Calculated properties

[PBEsol] Sc₂CdO₄ (Fd3̄m, #227): cell volume V = 724.1 Å³, number of formula units Z = 8
[MACE-MPA-0 (machine-learned potential)] BiAlNb₆ (Pm3̄, #200): unit cell volume = 148.7 Å³, number of formula units Z = 1, volume per atom = 18.58 Å³
[PET-OMat-S+D3(BJ) (machine-learned potential)] MgHgTe₂ (R3m, #160): unit-cell volume (hexagonal axes) = 408.2 Å³, number of formula units Z = 3
[r²SCAN+rVV10] Ag₅SbTe₆ (C2/m, #12): volume of the conventional unit cell (24 atoms) = 608.2 Å³
[r²SCAN+rVV10] Li4Co2Si3 (P-62m): cell volume = 122.8 Å³, number of atoms in the cell = 9
[PET-OMat-S (machine-learned potential)] HfSi5C3Ge3 (P3m1): volume of the conventional unit cell = 184.0 Å³, number of atoms in the cell = 12, volume per atom = 15.33 Å³
[HSE06] AuNaI₂ (R3̄m, #166): conventional cell volume (hexagonal axes) = 526.4 Å³, number of formula units Z = 3
[LDA] Ca₆Se₃Te₂S (C2/m, #12): unit cell volume = 623.9 Å³, number of formula units Z = 2, volume per atom = 26.00 Å³
[r²SCAN] VNb₃Ta₂C₆ (P3m1, #156): unit-cell volume = 130.1 Å³, number of formula units Z = 1
[HSEsol] LiNbSe2 (P63/mmc): unit-cell volume = 139.6 Å³, number of formula units Z = 2
[r²SCAN] CoLa₂GeO₆ (P2₁/c, #14): unit-cell volume = 238.2 Å³, number of atoms in the cell = 20
[PBE] BiZn₂Br (R3̄m, #166): volume of the unit cell (hexagonal axes, 12 atoms) = 309.1 Å³
[HSE06] AuTa₈ (I4/mmm, #139): cell volume (18 atoms) = 322.9 Å³, volume per atom = 17.94 Å³
[SevenNet-0 (machine-learned potential)] Sc2Ni2In (P4/mbm): unit cell volume = 171.9 Å³, number of formula units Z = 2
[r²SCAN+rVV10] C₅FeO₅ (C2/c, #15): unit-cell volume (44 atoms) = 648.0 Å³
[HSEsol] Ag₂TeSe₂S (Cc, #9): volume of the unit cell = 587.8 Å³, number of formula units Z = 4
[PBEsol] GaSc₄YN₆ (P3̄m1, #164): unit cell volume (12 atoms) = 136.7 Å³
[PBEsol] Sc3Pd2Hg (P4/mmm): unit cell volume = 111.3 Å³, number of atoms in the cell = 6
[PET-OMat-S (machine-learned potential)] PbHgSeTe (R3m, #160): unit cell volume (hexagonal axes, Z = 3) = 460.3 Å³, volume per atom = 38.36 Å³
[r²SCAN] ZnBiO₃ (R3, #146): unit cell volume (hexagonal axes, 30 atoms) = 384.3 Å³
[r²SCAN] SnTi₂O₆ (P2₁/c, #14): volume of the unit cell = 197.8 Å³, number of formula units Z = 2
[r²SCAN+rVV10] quaternary Heusler SnNiCoMn: unit-cell volume (16 atoms) = 217.6 Å³, volume per atom = 13.60 Å³
[PBEsol] ZrCu₂TeS₂ (C2/m, #12): conventional cell volume (24 atoms) = 472.2 Å³
[GFN1-xTB (tight binding)] Ru₇Nb (P6̄m2, #187): cell volume = 116.1 Å³, number of formula units Z = 1, volume per atom = 14.51 Å³
[HSE06] WMo₃Ba₆O₁₈ (R3, #146): volume of the unit cell (hexagonal axes) = 1248 Å³, number of atoms in the cell = 84
[PBEsol] Al₂NiTi₃Hf₃ (Amm2, #38): unit-cell volume (18 atoms) = 315.1 Å³, volume per atom = 17.50 Å³
[r²SCAN] PdMgSc₂ (P4/mmm, #123): unit cell volume (4 atoms) = 81.88 Å³
[r²SCAN] Nb₂Sr₃CS₄ (Pm, #6): volume of the conventional unit cell = 1803 Å³, number of atoms in the cell = 80
[r²SCAN+rVV10] OsGd₂ (Fm3̄m, #225): conventional cell volume (12 atoms) = 308.4 Å³
[PET-OMat-S (machine-learned potential)] Na₃KTe₂ (P4̄m2, #115): unit cell volume = 218.5 Å³, number of atoms in the cell = 6, volume per atom = 36.42 Å³
[r²SCAN] TiFeN₂ (R3m, #160): unit cell volume (hexagonal axes, 48 atoms) = 456.5 Å³
[PBEsol] Hg₃CdTe₄ (P4̄3m, #215): unit cell volume = 276.2 Å³, number of atoms in the cell = 8, volume per atom = 34.52 Å³